Simulation summary

r2SCAN meta-GGA gives NiZnAs (F-43m) a unit-cell volume (12 atoms) of 177.3 Å³.
PET-OMat-S (machine-learned potential) predicts that Mg₄Pd₂GaAl (P-6m2, #187) has a unit-cell volume of 146.4 Å³ and a number of formula units Z of 1.
MACE-MPA-0 (machine-learned potential) predicts that Sn₂HfRuO₆ (Fm-3m, #225) has a unit-cell volume (40 atoms) of 536.9 Å³.
MACE-MPA-0 (machine-learned potential) predicts that BaCaPdO₄ (P2/m, #10) has a unit-cell volume of 119.3 Å³ and a number of formula units Z of 1.
DFT-LDA gives zinc-blende GaSb (F-43m) a unit-cell volume of 221.0 Å³ and a number of atoms in the cell of 8.
PET-MAD-S 1.6 (machine-learned potential) predicts that Sn₃As₄ (P6₃/m, #176) has a unit-cell volume of 461.8 Å³ and a number of atoms in the cell of 14.
r2SCAN meta-GGA predicts that Mn₂IrPd (P4/mmm, #123) has a unit-cell volume of 57.94 Å³, a number of atoms in the cell of 4 and a volume per atom of 14.48 Å³.
r2SCAN meta-GGA predicts that Ba₂SiSe₃S₂ (Cm, #8) has a unit-cell volume of 475.0 Å³ and a number of formula units Z of 2.
DFT-LDA predicts that LaPd₂Al₃ (P6/mmm, #191) has a unit-cell volume (6 atoms) of 106.5 Å³.
Stillinger-Weber (force field) predicts that ordered Hg₀.₅Zn₀.₅Te (R3m, #160) has a unit-cell volume (hexagonal axes) of 741.4 Å³ and a number of atoms in the cell of 24.
r²SCAN+D4 gives TaTe₂ (P-1, #2) a unit-cell volume (39 atoms) of 1096 Å³.
r2SCAN meta-GGA gives LaCoIrGe₂ (I-4m2, #119) a unit-cell volume of 179.6 Å³ and a number of atoms in the cell of 10.
DFT (PBEsol) gives GdCuOSe (P4/nmm, #129) a unit-cell volume of 128.8 Å³ and a number of formula units Z of 2.
PET-OMat-S+D3(BJ) (machine-learned potential) gives C₆H₇FO₃ (P1, #1) a unit-cell volume of 142.6 Å³, a number of atoms in the cell of 17 and a volume per atom of 8.386 Å³.
r2SCAN meta-GGA predicts that chalcopyrite MgSiAs₂ (I-42d, #122) has a unit-cell volume (Z = 4) of 373.9 Å³ and a volume per atom of 23.37 Å³.
PET-MAD-S 1.6 (machine-learned potential) gives Na₆CTe (P-6m2, #187) a unit-cell volume of 200.0 Å³ and a number of atoms in the cell of 8.
DFT (PBEsol) predicts that ordered In₀.₂₅Ga₀.₅Al₀.₂₅As (R3m, #160) has a unit-cell volume (hexagonal axes) of 576.9 Å³, a number of atoms in the cell of 24 and a volume per atom of 24.04 Å³.
DFT (PBEsol) predicts that MgSc₂ZrO₆ (R3, #146) has a unit-cell volume (hexagonal axes, Z = 3) of 346.1 Å³.
PBE0 gives CoAl₂₄B₇N₃₂ (P1, #1) a unit-cell volume of 620.2 Å³ and a number of atoms in the cell of 64.
r2SCAN meta-GGA predicts that Mg₂PtAl (P6₃/mmc, #194) has a unit-cell volume (8 atoms) of 141.6 Å³ and a volume per atom of 17.70 Å³.
r2SCAN meta-GGA predicts that FeGeO₃ (Cmcm, #63) has a unit-cell volume (Z = 4) of 187.7 Å³.
DFT (PBE) gives TaTi (Pm-3m, #221) a unit-cell volume (Z = 1) of 35.01 Å³.
PET-OMAD-S (machine-learned potential) predicts that TaZn₂ (I4/mmm, #139) has a unit-cell volume of 89.10 Å³ and a number of formula units Z of 2.
HSE06 hybrid DFT gives SrCuSn (P4/nmm) a unit-cell volume (Z = 2) of 158.0 Å³.